Calculated properties

IrMgGe2 in Cmcm, #63 by r2SCAN meta-GGA => states at the Fermi level per eV per atom of its element (Ir 5d) 0.28, states at the Fermi level per eV per atom of its element (Ge 4s) 0.035, states at the Fermi level per eV per atom of its element (Ge 4p) 0.23
Ag5Sb4 in I4/mmm, #139 by r2SCAN meta-GGA => width of hyperbolic range 0.00 eV, mean interband ε2 from 800 to 2500 nm 46
In4AgZr5 in P4/mmm, #123, (101) surface, 9.2 Å thick by optB88-vdW => work function 3.6 eV
W3NbSSe7 in P3m1, #156, at 4.5 GPa by r2SCAN+D3(BJ) => volume 19 Å³ per atom